Calculated properties

TiAl₄O₈ (C2/m) was studied in r²SCAN+rVV10, where its shear modulus equals 104 GPa and its Young's modulus equals 264 GPa.
Within r2SCAN meta-GGA, Os₂ThGe₂ (I4/mmm) is found to have a shear modulus of 84.0 GPa, a Young's modulus of 218 GPa, a Poisson ratio of 0.30, a density of 13.7 g/cm³, a hydrostatic bulk modulus of 178 GPa and a universal anisotropy index of 0.09.